Calculated properties

Within DFT (PBEsol), magnesium indium germanide (MgInGe) [F-43m, no. 216] is found to have a unit cell volume (Z = 4) of 285.1 Å³ and a volume per atom of 23.76 Å³.
Within r2SCANh, Y8Ti4Sn3GeO28 [P2/m] is found to have a unit cell volume of 524.9 Å³ and a number of formula units Z of 1.
Within DFT (r2SCAN), bismuth scandium oxide (BiScO3) [R3c, no. 161] is found to have a unit cell volume (hexagonal axes) of 414.0 Å³, a number of formula units Z of 6 and a volume per atom of 13.80 Å³.
(H3O)K3(HSO4)4 [P1] was studied in r2SCAN+rVV10, where its unit cell volume (31 atoms) equals 365.2 Å³.
Within vdW-DF-C09, Ga2InNSb2 [Cm] is found to have a unit cell volume of 286.4 Å³, a number of formula units Z of 2 and a volume per atom of 23.86 Å³.
tantalum telluride (TaTe4) [P4/mcc, no. 124] was studied in DFT (PBE), where its unit cell volume equals 305.0 Å³ and its number of formula units Z equals 2.
manganese chromium oxide (Mn3CrO6) [Ia-3, no. 206] was studied in PBE0, where its unit cell volume (80 atoms) equals 820.8 Å³.
Within DFT (LDA), HfRuB [P-62m] is found to have a unit cell volume (Z = 3) of 112.2 Å³.
titanium tungsten sulfide (TiWS4) [P312, no. 149] was studied in r2SCAN+rVV10, where its unit cell volume (Z = 12) equals 1387 Å³.
Ca1 O1 S1 Zn1 [P63mc, no. 186] was studied in hybrid DFT (HSE06), where its unit cell volume (Z = 2) equals 139.6 Å³.
Within DFT (r2SCAN), barium palladium arsenide (BaPd8As4) [I4/m, no. 87] is found to have a unit cell volume of 486.2 Å³, a number of atoms in the cell of 26 and a volume per atom of 18.70 Å³.
As1 Br6 K2 Tl1 [R3, no. 146] was studied in DFT (LDA), where its unit cell volume (hexagonal axes, Z = 3) equals 993.6 Å³.